{"formula": "TaNi4Ga", "sg": "C2/m", "xc": "r2SCAN", "resistivity–mean free path product along the worst axis [×10⁻¹⁶ Ω m²]": 22.4}